Computed values

compound & symmetry & functional & remark & bulk modulus K [GPa] \\
\hline
Cs2W3O9(TeO3) & P6_3 & optB88-vdW, Reuss's bound, as under hydrostatic pressure & - & 50 \\
Pt3Au2Cu4 & C2/m & EAM (force field) & - & 185 \\
Mg4TiSiO8 & F-43m & PET-OMAD-S (machine-learned potential) & - & 166 \\
TaMo2 & Fd-3m & r2SCAN meta-GGA & - & 246 \\
Y2CTe & R-3m & r2SCAN meta-GGA & - & 91 \\
Ta6Nb2Au & C2/m & r2SCAN meta-GGA & - & 198 \\
GeAsS & Pnna & r²SCAN+rVV10 & - & 29 \\
V3Mo2Au & P4/mmm & r2SCAN meta-GGA & - & 197 \\
CoNi7 & Cmmm & DFT (PBEsol) & doubtful: it relaxed to a cell whose proportions differ from the given one's by over 8% & 231 \\
RuIrO4 & Cmmm & r2SCAN meta-GGA & - & 285 \\
Ag2ZrS3 & C2/m & r2SCAN meta-GGA & - & 39 \\
Sr2CaGa & P4/mmm & r2SCAN meta-GGA & - & 20 \\
NbWVC3 & Amm2 & PET-MAD-S 1.6 (machine-learned potential) & - & 267 \\
V4Mo3 & R-3m & r2SCAN meta-GGA & - & 228 \\
Mn3Pd4Ga & I4/mmm & r2SCAN meta-GGA & - & 145 \\
Nb2Ni5Cu & Pm & r2SCAN meta-GGA & - & 220 \\